Simulation summary

(NH₄)₂V(NH₃)Cl₅ (Pnma) by HSE -> computed Eg^dir 2.99 eV